Simulation summary

- HfWSi (Pnma): DFT-r2SCAN density 13.15 g/cm³, energy above competing phases -34 meV/atom, cohesive energy 6.99 eV/atom, states at Fermi level 0.36 per eV per atom
- monoclinic CoNi₂PtSi₄ (Pm, No. 6), +1.6% uniaxial strain along [100]: DFT-PBEsol density of states within about 0.2 eV of the Fermi level 0.274 states/eV per atom, energy relative to the unstrained cell 1.373 meV/atom, uniaxial stress, positive in tension 2.120 GPa
- cubic CLu (Fm3̄m, No. 225): DFT-r2SCAN formation energy -0.25 eV per atom
- rhombohedral Co₂Cs₂O₅ (R3̄m, No. 166), double counting: fixed, kelvin: 600: PBEsol+DMFT at 600 K with a fixed double counting magnetic ions' share of the states at the poorer edge of the gap by DMFT, taken as 0 if there is no gap or a wide band sets it 0.0 %
- monoclinic BLaMoO₆ (P2₁, No. 4): r²SCAN+rVV10 magnetic moment 0.00 μB per atom
- rhombohedral ClF₂Li (R3̄m, No. 166): r²SCAN+rVV10 density 2.54 g/cm³, energy above competing phases 107 meV/atom, cohesive energy 2.95 eV/atom
- rutile GeO2 (P42/mnm), +4.5% biaxial strain in the (100) plane, other dimensions held: DFT-PBE calculated band gap 0.48 eV; vs experimental value: unstrained GeO2 (rutile, P42/mnm): optical gap = 5.35 eV (direct-allowed transition)
- tetragonal EuNO₂V (P4/mmm, No. 123): DFT-r2SCAN shear modulus 119 GPa, Young's modulus 299 GPa